DFT results

CuLiKCsTe₂ (P4̄m2, #115) | HSE06+D3 | volume of the conventional unit cell (Z = 2): 337.0 Å³ | volume per atom: 28.08 Å³
UO2(SO4) (P21/c) | r²SCAN+rVV10 | volume of the conventional unit cell: 471.7 Å³ | number of formula units Z: 4 | volume per atom: 14.74 Å³
CrN (I4/mmm, #139) | PET-OMat-S (machine-learned potential) | cell volume V: 35.17 Å³ | number of formula units Z: 2
AlHo₂S (Cmcm, #63) | r²SCAN+rVV10 | volume of the unit cell (Z = 4): 354.4 Å³
Bi₃Mg₄K₂Rb₂Sb (I4mm, #107) | PBEsol | unit cell volume: 808.6 Å³ | number of formula units Z: 2 | volume per atom: 33.69 Å³
SnCuCo₂ (P4/mmm, #123) | r2SCAN (remark: doubtful: it relaxed to a cell whose proportions differ from the given one's by over 8%) | unit-cell volume: 53.93 Å³ | number of atoms in the cell: 4 | volume per atom: 13.48 Å³
Sn₂RhSc (Cmcm, #63) | r2SCAN | volume of the conventional unit cell (Z = 4): 325.4 Å³ | volume per atom: 20.34 Å³
SrMg2Ga2N4 (P4/m) | HSE06 | conventional cell volume (18 atoms): 230.0 Å³
CaSnGe3O9 (C2) | HSE06 | unit cell volume (Z = 2): 365.6 Å³ | volume per atom: 13.06 Å³
CdCuGe₂As₄ (I4̄, #82) | MACE-MPA-0 (machine-learned potential) | unit-cell volume (Z = 2): 386.5 Å³
Na4MgGe2Se6 (C2) | r2SCAN | unit cell volume (Z = 2): 630.5 Å³
Nb₂ZrHf₂N₅ (Immm, #71) | SevenNet-0 (machine-learned potential) | unit-cell volume (20 atoms): 233.1 Å³